Simulation summary

| Compound | Theory | net magnetic moment per f.u. [μB] |
|---|---|---|
| α-TiNBr | r²SCAN+rVV10 | 0.00 |